Simulation summary

Compound  Space group  Method  Remark  Result
CaCuTeF  #129  SevenNet-0 (machine-learned potential)  -  unit-cell volume 154.3 Å³; number of atoms in the cell 8
SnSSe  #160  GGA-PBE  -  unit-cell volume (hexagonal axes, 36 atoms) 962.7 Å³
MnSi  #221  GGA-PBEsol  -  unit-cell volume (Z = 1) 21.19 Å³; volume per atom 10.60 Å³
B2 ScCu  Pm-3m  r²SCAN0  -  cell volume V (2 atoms) 34.34 Å³
jacutingaite (Pt2HgSe3)  -  GGA-PBE  -  cell volume V (12 atoms) 265.8 Å³
SrIrPH  P-6m2  r²SCAN+rVV10  -  cell volume (Z = 1) 62.16 Å³; volume per atom 15.54 Å³
BNbO4  I41/amd  GGA-PBE  -  cell volume V (Z = 4) 216.6 Å³; volume per atom 9.027 Å³
Sr2Cu2Cr2TeS5  #6  GGA-PBEsol  -  unit-cell volume 236.7 Å³; number of atoms in the cell 12
body-centered tetragonal Pa  -  PET-OMat-S (machine-learned potential)  -  unit cell volume 49.46 Å³; number of atoms in the cell 2; volume per atom 24.73 Å³
β-PbO2  -  PBE+D3(BJ)  -  volume of the unit cell 86.68 Å³; number of formula units Z 2
ZrCu2Ge2  Fmmm  GGA-PBEsol  doubtful: it relaxed to a cell whose proportions differ from the given one's by over 8%  unit cell volume (20 atoms) 302.5 Å³
Ba2HfO4  #62  r²SCAN  -  cell volume V 599.5 Å³; number of atoms in the cell 28